Within r2SCAN meta-GGA, MnCo$_{8}$ (#139) is found to have an atomic volume of 11.2 Å^3/atom.

Pm-3m NbRh3(100) on I-4 Cu2ZnSnS4(100) was studied in r2SCAN+rVV10 (remark: this method failed a lab check: work of separation), where its work of interfacial separation equals 2.89 J m-2.

Within r2SCAN meta-GGA, the (001) surface of Sc2ZrTaOs4 (P4/mmm) is found to have a work function of 2.75 eV.

Within r2SCAN with HSE06 band edges, Zn vacancy in CdZn7Se8 (F-43m) (site 4b at 0.5 0.5 0.5, in the growth that favours it most) is found to have a formation energy (E$_{F}$ = E$_{g}$/2) of 1.09 eV.

Within r2SCAN meta-GGA, LaPtZn$_{3}$ (#63) is found to have an ω$_{p}$ of 3.63 eV, a root-mean-square Fermi velocity of 5.64 ×10⁵ m/s, a product of resistivity and mean free path of 22.7 ×10⁻¹⁶ Ω m², a minimum plasma frequency of 2.59 eV, a largest principal plasma frequency of 4.37 eV and a resistivity × MFP along the best axis of 16.2 ×10⁻¹⁶ Ω m².

NdAl3(BO3)4 (C2/c) was studied in r2SCAN meta-GGA, where its average volume of neodymium atoms by Bader partitioning equals 15.7 Å^3, its average volume of aluminum atoms by Bader partitioning equals 3.2 Å^3, its average volume of boron atoms by Bader partitioning equals 1.4 Å^3 and its average volume of oxygen atoms by Bader partitioning equals 12.8 Å^3.

Ba2Au3SnGe4 (P-4m2) was studied in r2SCAN meta-GGA, where its atomic volume equals 23.6 Å^3/atom.

Tl$_{2}$SCl$_{6}$ (#71) (at the lattice parameters of K$_{2}$SCl$_{6}$) was studied in HSE06 hybrid DFT, where its calculated min. direct gap equals 3.156 eV.

Within r2SCAN+rVV10, Rb$_{2}$K$_{2}$CdAs$_{2}$ (#166) is found to have a hole effective mass in the ab plane of 2.1 m_0 and a hole effective mass along the c axis of 3.8 m_0.

Within r2SCAN+rVV10, wolframite-type MgMoO4 (P2/c) is found to have an average electron effective mass of 1.82 m_0.

A (10-4) slab of dicalcium diborate (Ca$_{2}$B$_{2}$O$_{5}$) (#14) (O termination above 2 O, from the bulk band edges) was studied in r2SCAN meta-GGA, where its VBM depth below vacuum equals 6.18 eV.

Within r2SCAN meta-GGA, ScTiAg$_{4}$Al$_{2}$ (#123) is found to have an average volume of scandium atoms by Bader partitioning of 11.0 Å^3, an average volume of titanium atoms by Bader partitioning of 11.1 Å^3, an average volume of silver atoms by Bader partitioning of 22.1 Å^3 and an average volume of aluminum atoms by Bader partitioning of 12.8 Å^3.

Within r2SCAN meta-GGA, BaAu$_{6}$Al$_{2}$Sn$_{2}$ (#2) is found to have a 5p-projected electron count per Ba site in the occupied bands of 6.0, an occupied Ba 5p band center relative to the Fermi level of -14.12 eV, a 5d-projected electron count per Au site in the occupied bands of 9.7, an occupied Au 5d band center relative to the Fermi level of -5.00 eV, a 3p-projected electron count per Al site in the occupied bands of 2.3 and an occupied Al 3p band center relative to the Fermi level of -3.99 eV.

Within r2SCAN meta-GGA, Sr$_{2}$InTeO$_{6}$ (#14) is found to have a N_4d(E$_{F}$) of Sr in states/(eV·Sr atom) of 0.013, a N_5s(E$_{F}$) of In in states/(eV·In atom) of 0.059, a N_5p(E$_{F}$) of In in states/(eV·In atom) of 0.079, a N_5s(E$_{F}$) of Te in states/(eV·Te atom) of 0.40, a N_5p(E$_{F}$) of Te in states/(eV·Te atom) of 0.012 and a N_2p(E$_{F}$) of O in states/(eV·O atom) of 0.12.

Ba$_{6}$ZrS$_{8}$ (#225) was studied in HSE06 hybrid DFT, where its calculated VBM–CBM gap equals 3.16 eV.

BaRh$_{2}$GaGe (#107) was studied in r2SCAN meta-GGA, where its EFG tensor eigenvalue V$_{zz}$ for Ba equals -16.5 ×10²¹ V/m², its Ba-site field-gradient asymmetry parameter equals 0.00, its Ba quadrupolar coupling constant C$_{Q}$ (absolute value) equals 94.3 MHz, its highest Ba NQR frequency equals 47.1 MHz, its EFG tensor eigenvalue V$_{zz}$ for Rh equals 2.42 ×10²¹ V/m² and its Rh-site field-gradient asymmetry parameter equals 0.06.